compound & space group & system & functional & calculated band gap [eV] \\
\hline
TaWN & P3m1, #156 & (11-20) surface plane, 7.6 Å film & TM & 0.00 \\
Ni15O16 & R-3m, #166 & - & HSE06 hybrid DFT & 1.67 \\
Na3Bi2MnS6 & C2/m, #12 & - & r2SCAN meta-GGA & 0.09 \\
Hf2Rh6C & Fm-3m & (111) surface, 13.7 Å film & HSE12 & 0.00 \\